Within PET-OMat-S (machine-learned potential), tetragonal W5Ta4Co in P4/mmm, no. 123 is found to have a cell volume (Z = 1) of 164.0 Å³. Within HSE06, β-cristobalite silica in I-42d, no. 122 is found to have a cell volume (12 atoms) of 185.9 Å³. Within SevenNet-0 (machine-learned potential), triclinic TiAgF6 in P-1, no. 2 (remark: doubtful: it relaxed to a cell whose proportions differ from the given one's by over 8%) is found to have a cell volume of 127.3 Å³ and a number of formula units Z of 1. Within TM, tetragonal HfZrBi in I4/mmm, no. 139 is found to have a cell volume of 276.9 Å³, a number of atoms in the cell of 12 and a volume per atom of 23.07 Å³.